{"compound": "AlFeMn6O2", "space_group": "Fm-3m", "method": "DFT (PBEsol)", "cell volume V (Z = 4) [Å³]": 452.9}
{"compound": "In2Ga2AlSb5", "space_group": "I-4m2", "method": "r2SCAN meta-GGA", "cell volume V (20 atoms) [Å³]": 628.1, "volume per atom [Å³]": 31.41}
{"compound": "Ga3AgAs2Se2", "space_group": "P-4m2", "method": "r2SCAN meta-GGA", "cell volume V (8 atoms) [Å³]": 190.8, "volume per atom [Å³]": 23.85}
{"compound": "Ga2BP3", "space_group": "Imm2", "method": "DFT-LDA", "cell volume V [Å³]": 200.4, "number of atoms in the cell": 12}
{"compound": "FeB-type TiSi", "space_group": "Pnma", "method": "r²SCAN-L", "cell volume V [Å³]": 117.9, "number of formula units Z": 4, "volume per atom [Å³]": 14.74}
{"compound": "Cu6B12O25", "space_group": "P1", "method": "r²SCAN+U", "cell volume V (43 atoms) [Å³]": 384.0}
{"compound": "AlInN2", "space_group": "Pmn21", "method": "DFT (PBE)", "cell volume V (8 atoms) [Å³]": 104.4}
{"compound": "Al4PbBaO8", "space_group": "Pmn21", "method": "r2SCAN meta-GGA", "cell volume V (28 atoms) [Å³]": 404.9}
{"compound": "RhLiSSe", "space_group": "R3m", "method": "DFT (PBEsol)", "cell volume V (hexagonal axes) [Å³]": 209.9, "number of formula units Z": 3}
{"compound": "Mg3Y2P4", "space_group": "P2/m", "method": "r²SCAN+rVV10", "cell volume V [Å³]": 1503, "number of atoms in the cell": 72, "volume per atom [Å³]": 20.88}
{"compound": "lead tetraborate (PbB4O7)", "space_group": "Pmn21", "method": "HSE06 hybrid DFT", "cell volume V [Å³]": 205.2, "number of atoms in the cell": 24}
{"compound": "V5MnO12", "space_group": "C2", "method": "r2SCAN meta-GGA", "cell volume V (Z = 2) [Å³]": 483.8}
{"compound": "BaLaAu2", "space_group": "P4/mmm", "method": "r2SCAN meta-GGA", "cell volume V [Å³]": 117.5, "number of atoms in the cell": 4, "volume per atom [Å³]": 29.38}
{"compound": "lanthanum gallium garnet (La3Ga5O12)", "space_group": "Ia-3d", "method": "HSE06 hybrid DFT", "cell volume V [Å³]": 2026, "number of atoms in the cell": 160}
{"compound": "B2NP", "space_group": "R3m", "method": "DFT-LDA", "cell volume V (hexagonal axes, 12 atoms) [Å³]": 102.4}
{"compound": "YAuAgIn", "space_group": "Imm2", "method": "SOGGA", "cell volume V (8 atoms) [Å³]": 160.4}